Simulation summary

| Crystal | Symmetry | Method | Remark | Result | expt. |
|---|---|---|---|---|---|
| C14H24N6Rb2 | P-1 | r2SCAN+rVV10 | - | energy above hull 134 meV/atom; cohesive energy 4.37 eV/atom; density 1.83 g/cm³ | - |
| LiMgAlH6 | P4_2nm | r²SCAN | - | energy above hull 9 meV/atom; cohesive energy 2.56 eV/atom; density 1.34 g/cm³ | - |
| Rb2Co3Se4 | Fmmm | r2SCAN+rVV10 | - | energy above hull 67 meV/atom; cohesive energy 3.70 eV/atom; density 5.17 g/cm³ | - |
| MgUB2O7 | Pbcm | r²SCAN | - | energy above hull 0.0 meV/atom; cohesive energy 6.53 eV/atom; density 4.64 g/cm³; formation energy with spin-orbit coupling -2.960 eV/atom | density = 4.7 g/cm³ (orthorhombic, X-ray diffraction) |
| Y3CBr5 | P-1 | r2SCAN+rVV10 | - | energy above hull 0.0 meV/atom; cohesive energy 4.94 eV/atom; density 4.55 g/cm³ | - |
| Tl2HBr3 | C2/c | r2SCAN+rVV10 | - | energy above hull 32 meV/atom; cohesive energy 2.61 eV/atom; density 6.19 g/cm³; formation energy with spin-orbit coupling -0.639 eV/atom | - |
| Sr2YAgSe4 | P2/m | r2SCAN+rVV10 | - | energy above hull 77 meV/atom; cohesive energy 4.62 eV/atom; density 5.31 g/cm³ | - |
| K6MnSe4 | P63mc | r2SCAN+rVV10 | - | energy above hull 0.0 meV/atom; cohesive energy 3.11 eV/atom; density 2.84 g/cm³ | - |
| MnSbO4 | Pnc2 | r2SCAN+U | - | energy above hull 45 meV/atom; density 6.11 g/cm³; formation energy with spin-orbit coupling -1.777 eV/atom | - |
| Ba2GaTaO6 | Fm-3m | r²SCAN | - | energy above hull 0.0 meV/atom; cohesive energy 6.20 eV/atom; density 7.88 g/cm³; formation energy with spin-orbit coupling -3.012 eV/atom | - |
| Ca4P2Te | I-42d | r2SCAN+rVV10 | - | energy above hull 0.0 meV/atom; cohesive energy 4.14 eV/atom; density 3.26 g/cm³; formation energy with spin-orbit coupling -1.506 eV/atom | - |
| C10H16ClNO4 | P21/m | r2SCAN+rVV10 | - | energy above hull 406 meV/atom; cohesive energy 4.29 eV/atom; density 1.48 g/cm³ | - |
| CaCe2Se2F4 | I4/mmm | r²SCAN | - | energy above hull 9 meV/atom; cohesive energy 5.63 eV/atom; density 5.71 g/cm³ | - |
| Na4Sc3CrO8 | R-3m | r2SCAN+U | - | energy above hull 18 meV/atom; density 3.75 g/cm³ | - |
| Ho2Te4O11 | C2/c | r²SCAN | 4f levels left out | energy above hull 0.0 meV/atom; density 6.91 g/cm³; formation energy with spin-orbit coupling -2.000 eV/atom | - |
| RbTlHgBr4 | P2_1/m | r2SCAN+rVV10 | - | energy above hull 33 meV/atom; cohesive energy 2.48 eV/atom; density 5.53 g/cm³; formation energy with spin-orbit coupling -1.044 eV/atom | - |
| KLi6WO6 | R-3m | r2SCAN+U | - | energy above hull 15 meV/atom; density 4.33 g/cm³ | - |
| K2PbP4O12 | I-4 | r²SCAN | - | energy above hull 0.0 meV/atom; cohesive energy 5.08 eV/atom; density 3.53 g/cm³; formation energy with spin-orbit coupling -2.316 eV/atom | density = 3.524 g/cm³ (tetragonal, X-ray diffraction) |
| K2ZnSe2 | Ibam | r2SCAN+rVV10 | - | energy above hull 0.0 meV/atom; cohesive energy 3.01 eV/atom; density 3.49 g/cm³ | - |
| K4SnSb2F14 | P-1 | r²SCAN | - | energy above hull 0.0 meV/atom; cohesive energy 4.00 eV/atom; density 3.82 g/cm³; formation energy with spin-orbit coupling -2.850 eV/atom | - |
| Li2DyNpO6 | R-3 | r²SCAN | 4f levels left out | energy above hull 65 meV/atom; density 6.77 g/cm³ | - |
| Ga2AlTe3 | C2/m | r2SCAN+rVV10 | - | energy above hull 0.0 meV/atom; cohesive energy 3.32 eV/atom; density 4.93 g/cm³; formation energy with spin-orbit coupling -0.426 eV/atom | - |
| Rb2PbSb2 | C2/m | r2SCAN+rVV10 | - | energy above hull 36 meV/atom; cohesive energy 2.51 eV/atom; density 5.36 g/cm³; formation energy with spin-orbit coupling -0.442 eV/atom | - |
| Ba2FeRuO6 | Fm-3m | r2SCAN+U | - | energy above hull 0.0 meV/atom; density 6.78 g/cm³ | - |